First-principles data

With r2SCAN, we obtain for PdZr₂S₄ (No. 8) a formation energy of -1.53 eV atom⁻¹. With PET-OMat-S (machine-learned potential), we obtain for a La₃Pt₂Si₄(001) slab (No. 12) (8.3 Å thick layer) a γ_surf of 0.96 J/m^2.